1. C11H11NO2 (space group P21, monoclinic): r2SCAN+rVV10 shifted to the HSE06 gap absorption threshold for vertical transitions at α = 1 μm⁻¹ 4.99 eV, computed absorption onset energy minus bandgap 0.19 eV, absorption threshold for vertical transitions at α = 10 μm⁻¹ 5.28 eV, direct absorption coefficient at 589 nm 0.00 per μm, ideal solar conversion efficiency of a 0.5 micron thick PV cell without phonon-assisted absorption 0.0 %
2. Na3AgS2 (space group Ibam, orthorhombic): r2SCAN shifted to the HSE06 gap absorption threshold for vertical transitions at α = 1 μm⁻¹ 3.76 eV, computed absorption onset energy minus bandgap 0.51 eV, absorption threshold for vertical transitions at α = 10 μm⁻¹ 4.28 eV, direct absorption coefficient at 589 nm 0.00 per μm, ideal solar conversion efficiency of a 0.5 micron thick PV cell without phonon-assisted absorption 0.4 %
3. C10H16Br2N2Ni (space group P-1, triclinic): r2SCAN+rVV10 shifted to the HSE06 gap absorption threshold for vertical transitions at α = 1 μm⁻¹ 4.14 eV, computed absorption onset energy minus bandgap 0.30 eV, absorption threshold for vertical transitions at α = 10 μm⁻¹ 5.22 eV, direct absorption coefficient at 589 nm 0.00 per μm, ideal solar conversion efficiency of a 0.5 micron thick PV cell without phonon-assisted absorption 0.0 %
4. cobalt hydroxychloride (Co2(OH)3Cl) (space group C2/m, monoclinic): r2SCAN+U shifted to the HSE06 gap absorption threshold for vertical transitions at α = 1 μm⁻¹ 4.62 eV, computed absorption onset energy minus bandgap 0.31 eV, absorption threshold for vertical transitions at α = 10 μm⁻¹ 6.43 eV, direct absorption coefficient at 589 nm 0.00 per μm, ideal solar conversion efficiency of a 0.5 micron thick PV cell without phonon-assisted absorption 0.0 %
5. C12H17NO3 (space group P-1, triclinic): r2SCAN+rVV10 shifted to the HSE06 gap absorption threshold for vertical transitions at α = 1 μm⁻¹ 4.90 eV, computed absorption onset energy minus bandgap 0.02 eV, absorption threshold for vertical transitions at α = 10 μm⁻¹ 4.93 eV, direct absorption coefficient at 589 nm 0.00 per μm, ideal solar conversion efficiency of a 0.5 micron thick PV cell without phonon-assisted absorption 0.0 %
6. C12H8F12I2N2 (space group P-1): r2SCAN+rVV10 shifted to the HSE06 gap absorption threshold for vertical transitions at α = 1 μm⁻¹ 5.45 eV, computed absorption onset energy minus bandgap 0.08 eV, absorption threshold for vertical transitions at α = 10 μm⁻¹ 6.23 eV, direct absorption coefficient at 589 nm 0.00 per μm, ideal solar conversion efficiency of a 0.5 micron thick PV cell without phonon-assisted absorption 0.0 %
7. Tl2HgPaI6 (space group R3, rhombohedral): r2SCAN+rVV10 shifted to the HSE06 gap absorption threshold for vertical transitions at α = 1 μm⁻¹ 4.12 eV, computed absorption onset energy minus bandgap 1.04 eV, absorption threshold for vertical transitions at α = 10 μm⁻¹ 4.84 eV, direct absorption coefficient at 589 nm 0.00 per μm, ideal solar conversion efficiency of a 0.5 micron thick PV cell without phonon-assisted absorption 0.4 %
8. strontium hydride chloride (SrHCl) (space group P4/nmm, tetragonal): r2SCAN shifted to the HSE06 gap absorption threshold for vertical transitions at α = 1 μm⁻¹ 5.12 eV, computed absorption onset energy minus bandgap 0.05 eV, absorption threshold for vertical transitions at α = 10 μm⁻¹ 6.20 eV, direct absorption coefficient at 589 nm 0.00 per μm, ideal solar conversion efficiency of a 0.5 micron thick PV cell without phonon-assisted absorption 0.0 %
9. NaHf2VF11 (space group C2/m, monoclinic): r2SCAN+U shifted to the HSE06 gap absorption threshold for vertical transitions at α = 1 μm⁻¹ 4.06 eV, computed absorption onset energy minus bandgap 0.01 eV, absorption threshold for vertical transitions at α = 10 μm⁻¹ 4.49 eV, direct absorption coefficient at 589 nm 0.00 per μm, ideal solar conversion efficiency of a 0.5 micron thick PV cell without phonon-assisted absorption 0.0 %
10. BaZnS2 (space group Pnma, orthorhombic): r2SCAN+rVV10 shifted to the HSE06 gap absorption threshold for vertical transitions at α = 1 μm⁻¹ 3.60 eV, computed absorption onset energy minus bandgap 0.36 eV, absorption threshold for vertical transitions at α = 10 μm⁻¹ 4.30 eV, direct absorption coefficient at 589 nm 0.00 per μm, ideal solar conversion efficiency of a 0.5 micron thick PV cell without phonon-assisted absorption 1.1 %
11. Eu2B5O9Br (space group Pnn2, orthorhombic): r2SCAN shifted to the HSE06 gap absorption threshold for vertical transitions at α = 1 μm⁻¹ 3.80 eV, computed absorption onset energy minus bandgap 0.44 eV, absorption threshold for vertical transitions at α = 10 μm⁻¹ 4.00 eV, direct absorption coefficient at 589 nm 0.00 per μm, ideal solar conversion efficiency of a 0.5 micron thick PV cell without phonon-assisted absorption 0.5 %
12. Ta(O2)F5 (space group Imm2): r2SCAN+rVV10 shifted to the HSE06 gap absorption threshold for vertical transitions at α = 1 μm⁻¹ 4.86 eV, computed absorption onset energy minus bandgap 0.00 eV, absorption threshold for vertical transitions at α = 10 μm⁻¹ 8.29 eV, direct absorption coefficient at 589 nm 0.00 per μm, ideal solar conversion efficiency of a 0.5 micron thick PV cell without phonon-assisted absorption 0.0 %
13. InGaO3 (space group R-3, rhombohedral): r2SCAN shifted to the HSE06 gap absorption threshold for vertical transitions at α = 1 μm⁻¹ 3.69 eV, computed absorption onset energy minus bandgap 0.27 eV, absorption threshold for vertical transitions at α = 10 μm⁻¹ 4.48 eV, direct absorption coefficient at 589 nm 0.00 per μm, ideal solar conversion efficiency of a 0.5 micron thick PV cell without phonon-assisted absorption 0.6 %
14. C12H8Br2CoN4 (space group Pnnm, orthorhombic): r2SCAN+rVV10 shifted to the HSE06 gap absorption threshold for vertical transitions at α = 1 μm⁻¹ 3.33 eV, computed absorption onset energy minus bandgap 0.38 eV, absorption threshold for vertical transitions at α = 10 μm⁻¹ 4.33 eV, direct absorption coefficient at 589 nm 0.00 per μm, ideal solar conversion efficiency of a 0.5 micron thick PV cell without phonon-assisted absorption 1.6 %
15. Mg(HSeO3)2 (space group P21/c): r2SCAN shifted to the HSE06 gap absorption threshold for vertical transitions at α = 1 μm⁻¹ 6.14 eV, computed absorption onset energy minus bandgap 0.20 eV, absorption threshold for vertical transitions at α = 10 μm⁻¹ 6.32 eV, direct absorption coefficient at 589 nm 0.00 per μm, ideal solar conversion efficiency of a 0.5 micron thick PV cell without phonon-assisted absorption 0.0 %
16. Cs2TlNiOF5 (space group I4mm, tetragonal): r2SCAN+U shifted to the HSE06 gap absorption threshold for vertical transitions at α = 1 μm⁻¹ 3.08 eV, computed absorption onset energy minus bandgap 0.13 eV, absorption threshold for vertical transitions at α = 10 μm⁻¹ 4.86 eV, direct absorption coefficient at 589 nm 0.00 per μm, ideal solar conversion efficiency of a 0.5 micron thick PV cell without phonon-assisted absorption 3.6 %
17. TlTi2F7 (space group Cmmm, orthorhombic): r2SCAN+U shifted to the HSE06 gap absorption threshold for vertical transitions at α = 1 μm⁻¹ 3.37 eV, computed absorption onset energy minus bandgap 0.21 eV, absorption threshold for vertical transitions at α = 10 μm⁻¹ 5.38 eV, direct absorption coefficient at 589 nm 0.00 per μm, ideal solar conversion efficiency of a 0.5 micron thick PV cell without phonon-assisted absorption 0.7 %
18. Gd3GaS6 (space group Cmc21, orthorhombic): r2SCAN shifted to the HSE06 gap absorption threshold for vertical transitions at α = 1 μm⁻¹ 3.21 eV, computed absorption onset energy minus bandgap 0.17 eV, absorption threshold for vertical transitions at α = 10 μm⁻¹ 3.54 eV, direct absorption coefficient at 589 nm 0.00 per μm, ideal solar conversion efficiency of a 0.5 micron thick PV cell without phonon-assisted absorption 2.7 %
19. Cs4Rb3AgCl8 (space group C2/m, monoclinic): r2SCAN+rVV10 shifted to the HSE06 gap absorption threshold for vertical transitions at α = 1 μm⁻¹ 5.79 eV, computed absorption onset energy minus bandgap 1.12 eV, absorption threshold for vertical transitions at α = 10 μm⁻¹ 6.39 eV, direct absorption coefficient at 589 nm 0.00 per μm, ideal solar conversion efficiency of a 0.5 micron thick PV cell without phonon-assisted absorption 0.0 %
20. NASICON lithium titanium phosphate: r2SCAN shifted to the HSE06 gap absorption threshold for vertical transitions at α = 1 μm⁻¹ 4.59 eV, computed absorption onset energy minus bandgap 0.27 eV, absorption threshold for vertical transitions at α = 10 μm⁻¹ 4.74 eV, direct absorption coefficient at 589 nm 0.00 per μm, ideal solar conversion efficiency of a 0.5 micron thick PV cell without phonon-assisted absorption 0.0 %
21. Sr3Fe3NbSi2O14 (space group P321, trigonal): r2SCAN+U shifted to the HSE06 gap absorption threshold for vertical transitions at α = 1 μm⁻¹ 4.35 eV, computed absorption onset energy minus bandgap 0.28 eV, absorption threshold for vertical transitions at α = 10 μm⁻¹ 4.67 eV, direct absorption coefficient at 589 nm 0.00 per μm, ideal solar conversion efficiency of a 0.5 micron thick PV cell without phonon-assisted absorption 0.0 %
22. ScIBr2 (space group C2/m, monoclinic): r2SCAN+rVV10 shifted to the HSE06 gap absorption threshold for vertical transitions at α = 1 μm⁻¹ 3.78 eV, computed absorption onset energy minus bandgap 0.27 eV, absorption threshold for vertical transitions at α = 10 μm⁻¹ 3.83 eV, direct absorption coefficient at 589 nm 0.00 per μm, ideal solar conversion efficiency of a 0.5 micron thick PV cell without phonon-assisted absorption 0.3 %
23. TlZnAlF6 (space group Imma, orthorhombic): r2SCAN shifted to the HSE06 gap absorption threshold for vertical transitions at α = 1 μm⁻¹ 7.07 eV, computed absorption onset energy minus bandgap 0.37 eV, absorption threshold for vertical transitions at α = 10 μm⁻¹ 7.46 eV, direct absorption coefficient at 589 nm 0.00 per μm, ideal solar conversion efficiency of a 0.5 micron thick PV cell without phonon-assisted absorption 0.0 %
24. CsTl2SbCl6 (space group R3): r2SCAN+rVV10 shifted to the HSE06 gap absorption threshold for vertical transitions at α = 1 μm⁻¹ 3.96 eV, computed absorption onset energy minus bandgap 0.11 eV, absorption threshold for vertical transitions at α = 10 μm⁻¹ 4.41 eV, direct absorption coefficient at 589 nm 0.00 per μm, ideal solar conversion efficiency of a 0.5 micron thick PV cell without phonon-assisted absorption 0.1 %
25. C5H7N3O4 (space group P-1, triclinic): r2SCAN+rVV10 shifted to the HSE06 gap absorption threshold for vertical transitions at α = 1 μm⁻¹ 4.51 eV, computed absorption onset energy minus bandgap 0.06 eV, absorption threshold for vertical transitions at α = 10 μm⁻¹ 4.67 eV, direct absorption coefficient at 589 nm 0.00 per μm, ideal solar conversion efficiency of a 0.5 micron thick PV cell without phonon-assisted absorption 0.0 %
26. ordered Ba0.25Sr0.75Cu2B2O6 (space group P222, orthorhombic): r2SCAN shifted to the HSE06 gap absorption threshold for vertical transitions at α = 1 μm⁻¹ 3.90 eV, computed absorption onset energy minus bandgap 0.06 eV, absorption threshold for vertical transitions at α = 10 μm⁻¹ 3.96 eV, direct absorption coefficient at 589 nm 0.00 per μm, ideal solar conversion efficiency of a 0.5 micron thick PV cell without phonon-assisted absorption 0.1 %
27. C12H9ClN4O3 (space group Cc, monoclinic): r2SCAN+rVV10 shifted to the HSE06 gap absorption threshold for vertical transitions at α = 1 μm⁻¹ 2.87 eV, computed absorption onset energy minus bandgap 0.00 eV, absorption threshold for vertical transitions at α = 10 μm⁻¹ 2.87 eV, direct absorption coefficient at 589 nm 0.00 per μm, ideal solar conversion efficiency of a 0.5 micron thick PV cell without phonon-assisted absorption 5.6 %
28. SrBiO2I (space group Cmcm, orthorhombic): r2SCAN shifted to the HSE06 gap + SOC absorption threshold for vertical transitions at α = 1 μm⁻¹ 3.92 eV, computed absorption onset energy minus bandgap 0.25 eV, absorption threshold for vertical transitions at α = 10 μm⁻¹ 4.40 eV, direct absorption coefficient at 589 nm 0.00 per μm, ideal solar conversion efficiency of a 0.5 micron thick PV cell without phonon-assisted absorption 0.1 %
29. K3Ta3O6(BO3)2 (space group P-62m, hexagonal): r2SCAN shifted to the HSE06 gap absorption threshold for vertical transitions at α = 1 μm⁻¹ 5.01 eV, computed absorption onset energy minus bandgap 0.78 eV, absorption threshold for vertical transitions at α = 10 μm⁻¹ 5.41 eV, direct absorption coefficient at 589 nm 0.00 per μm, ideal solar conversion efficiency of a 0.5 micron thick PV cell without phonon-assisted absorption 0.0 %
30. ZnGa2TeO6 (space group C2/c, monoclinic): r2SCAN shifted to the HSE06 gap absorption threshold for vertical transitions at α = 1 μm⁻¹ 4.20 eV, computed absorption onset energy minus bandgap 0.04 eV, absorption threshold for vertical transitions at α = 10 μm⁻¹ 4.63 eV, direct absorption coefficient at 589 nm 0.00 per μm, ideal solar conversion efficiency of a 0.5 micron thick PV cell without phonon-assisted absorption 0.0 %
31. C2H7N7 (space group Pnma, orthorhombic): r2SCAN+rVV10 shifted to the HSE06 gap absorption threshold for vertical transitions at α = 1 μm⁻¹ 6.34 eV, computed absorption onset energy minus bandgap 0.00 eV, absorption threshold for vertical transitions at α = 10 μm⁻¹ 6.44 eV, direct absorption coefficient at 589 nm 0.00 per μm, ideal solar conversion efficiency of a 0.5 micron thick PV cell without phonon-assisted absorption 0.0 %
32. C6H9NO6 (space group Cc, monoclinic): r2SCAN+rVV10 shifted to the HSE06 gap absorption threshold for vertical transitions at α = 1 μm⁻¹ 6.96 eV, computed absorption onset energy minus bandgap 0.27 eV, absorption threshold for vertical transitions at α = 10 μm⁻¹ 7.67 eV, direct absorption coefficient at 589 nm 0.00 per μm, ideal solar conversion efficiency of a 0.5 micron thick PV cell without phonon-assisted absorption 0.0 %